crystal	symmetry	experimental value	functional	result
tetragonal HfO2	-	HfO2 (monoclinic, P21/c): standard entropy 59.4 J/(mol K) (298 K)	GGA-PBEsol	entropy at 298.15 K 60.78 J/(mol K)
Ba3ThSe7	Imm2	-	r2SCAN+rVV10	isochoric heat capacity (50 K) 135 J/(mol K); isochoric heat capacity (100 K) 218 J/(mol K); isochoric heat capacity (200 K) 257 J/(mol K); isochoric heat capacity (298 K) 266 J/(mol K); isochoric heat capacity (600 K) 273 J/(mol K); isochoric heat capacity (1000 K) 274 J/(mol K)
Zr2Fe3Ir	No. 166	-	r2SCAN meta-GGA	energy above hull 0.0 meV/atom; cohesive energy 5.85 eV/atom; states at Fermi level 0.68 per eV per atom; unenhanced Sommerfeld coefficient 9.66 mJ/(mol K²); density 9.67 g/cm³; formation energy with spin-orbit coupling -0.436 eV/atom
BaSc2Sn2O	No. 123	-	r2SCAN meta-GGA	energy above hull 91 meV/atom; cohesive energy 4.79 eV/atom; states at Fermi level 0.31 per eV per atom; unenhanced Sommerfeld coefficient 4.38 mJ/(mol K²); density 5.63 g/cm³; formation energy with spin-orbit coupling -1.552 eV/atom